Calculated properties

| Compound | Space group | Functional | Result |
|---|---|---|---|
| NbO | Pm-3m | v2-sregTM | density of states within about 0.4 eV of the Fermi level 0.403 states/eV per atom |
| tetragonal La5RhAg4 | P4/mmm, no. 123 | r2SCAN | interband ε2 (0.5 eV) 79; interband ε2 (0.75 eV) 37; interband ε2 (1 eV) 21; interband ε2 (1.25 eV) 14; interband ε2 (1.5 eV) 13; interband ε2 (2 eV) 14 |
| monoclinic ScHfZr2N4 | P2/m, no. 10 | r2SCAN | nearest neighbours (Hf–N) 2.25 Å; nearest neighbours (Sc–N) 2.25 Å; nearest neighbours (Zr–N) 2.29 Å |
| Sr2MgIr | R3m | r2SCAN+rVV10 | absorption of a small sphere in water (400 to 700 nm) 27 μm²/μm³; absorption of a small sphere in water (700 to 1350 nm) 9.3 μm²/μm³ |